First-principles data

PtCuAl2 [P-3m1] was studied in AM05, where its unit cell volume equals 63.18 Å³, its number of atoms in the cell equals 4 and its volume per atom equals 15.79 Å³.

Ti9N7 [C2/m] was studied in DFT (r2SCAN), where its unit cell volume equals 339.8 Å³ and its number of atoms in the cell equals 32.

Within SevenNet-0 (machine-learned potential), NdCuO3 [Pm-3m] is found to have a unit cell volume (Z = 1) of 56.36 Å³ and a volume per atom of 11.27 Å³.

Within DFT (PBE), LaFeSn2 [Cmcm] is found to have a unit cell volume (32 atoms) of 778.2 Å³.

Within r²SCAN+rVV10, B2 MgSc [Pm-3m] is found to have a unit cell volume (Z = 1) of 46.25 Å³ and a volume per atom of 23.13 Å³.

TiCoZn2 [Fm-3m] was studied in DFT (PBE), where its unit cell volume (16 atoms) equals 214.6 Å³.

Within DFT (r2SCAN), Ta2Ru [P4/mmm] is found to have a unit cell volume of 98.76 Å³ and a number of formula units Z of 2.

Within DFT (PBEsol), Sn2PbTe3 [P6322] is found to have a unit cell volume (Z = 2) of 388.6 Å³ and a volume per atom of 32.39 Å³.

PbCdV2O8 [C2/m] was studied in r²SCAN+U, where its unit cell volume equals 345.4 Å³ and its number of atoms in the cell equals 24.

LiLuPdSi [F-43m] was studied in hybrid DFT (HSE06), where its unit cell volume (Z = 4) equals 255.6 Å³ and its volume per atom equals 15.97 Å³.

Within DFT (r2SCAN), YBi(AsO4)2 [I-4m2] is found to have a unit cell volume (24 atoms) of 328.1 Å³ and a volume per atom of 13.67 Å³.

MoNbAlC [P-6m2] was studied in DFT (PBEsol), where its unit cell volume equals 109.5 Å³, its number of atoms in the cell equals 8 and its volume per atom equals 13.69 Å³.

TiSn2C3 [P63mc] was studied in PET-MAD-S 1.6+D3(BJ) (machine-learned potential), where its unit cell volume equals 179.1 Å³ and its number of atoms in the cell equals 12.

Within hybrid DFT (HSE06), TiNb3O6 [R-3] is found to have a unit cell volume (hexagonal axes, 60 atoms) of 776.4 Å³ and a volume per atom of 12.94 Å³.

Within MACE-MPA-0 (machine-learned potential), fcc Cs is found to have a unit cell volume of 530.7 Å³ and a number of atoms in the cell of 4.

Within SevenNet-l3i5 (machine-learned potential), Ge4SnS3Te2 [I4mm] is found to have a unit cell volume of 501.7 Å³ and a number of formula units Z of 2.

RuPt2Sb2As2Te2 [Pbca] was studied in r²SCAN+rVV10, where its unit cell volume (36 atoms) equals 753.1 Å³.

Within DFT (r2SCAN), LiCu(CN)2 [P31m] is found to have a unit cell volume of 224.1 Å³ and a number of formula units Z of 3.

TiNi9Ge2 [P4/mmm] was studied in DFT (r2SCAN), where its unit cell volume equals 133.7 Å³ and its number of formula units Z equals 1.

Li2AgScI6 [R3] was studied in r²SCAN+rVV10, where its unit cell volume (hexagonal axes, Z = 3) equals 948.0 Å³.

Mg2GeO4 [Cmc21] was studied in rigid-ion Morse (force field), where its unit cell volume (Z = 4) equals 269.6 Å³.

BaZnTiSe4 [P4/nbm] was studied in DFT (PBEsol), where its unit cell volume (Z = 2) equals 396.2 Å³.

InGeSe3 [R-3] was studied in DFT (r2SCAN), where its unit cell volume (hexagonal axes) equals 803.4 Å³, its number of atoms in the cell equals 30 and its volume per atom equals 26.78 Å³.

Within SOGGA, Zn3In [I4/mmm] is found to have a unit cell volume (16 atoms) of 265.3 Å³.

Within r²SCAN+rVV10, NH4W(N2H5)S4 [Pnma] is found to have a unit cell volume of 847.3 Å³ and a number of atoms in the cell of 68.

Within DFT (LDA), NiTe [R3m] is found to have a unit cell volume (hexagonal axes) of 329.7 Å³, a number of formula units Z of 9 and a volume per atom of 18.32 Å³.

zinc-blende GeC [F-43m] was studied in DFT (PBEsol), where its unit cell volume equals 95.13 Å³, its number of formula units Z equals 4 and its volume per atom equals 11.89 Å³.

Sn5Te4 [P4/nmm] was studied in r²SCAN+rVV10, where its unit cell volume equals 1124 Å³ and its number of atoms in the cell equals 36.

Hg2SSe [Pmc21] was studied in Stillinger-Weber (force field), where its unit cell volume equals 212.7 Å³ and its number of atoms in the cell equals 8.

FeSeS [Pmn21] was studied in revTPSS, where its unit cell volume (6 atoms) equals 88.56 Å³ and its volume per atom equals 14.76 Å³.

Within DFT (r2SCAN), Sb2O3 [P63mc] is found to have a unit cell volume (Z = 4) of 276.0 Å³.

L12 NbRu3 was studied in PET-OMAD-S (machine-learned potential), where its unit cell volume (4 atoms) equals 57.07 Å³.